Calculated properties

crystal & symmetry & system & theory & remark & result \\
\hline
Sn2Ga4NiLa2 & I4/mmm, No. 139 & - & r2SCAN meta-GGA & - & reflectance at a wavelength of 450 nm 57 %; reflectance at a wavelength of 550 nm 60 %; reflectance at a wavelength of 633 nm 64 %; reflectance at a wavelength of 650 nm 65 % \\
glassy Y2O3 & - & substitutional tungsten impurity at the yttrium site, mean of the individual site values & HSE06 hybrid DFT & this method missed its lab check; a learned potential made the glass & vertical level position in the gap measured from EV, charge change +3 to +2 4.02 eV; E_CBM − ε_vert(+3→+2) 1.14 eV; vertical level position in the gap measured from EV, charge change +2 to +3 1.47 eV; E_CBM − ε_vert(+2→+3) 3.68 eV; vertical level position in the gap measured from EV, charge change +2 to +1 4.63 eV; E_CBM − ε_vert(+2→+1) 0.53 eV \\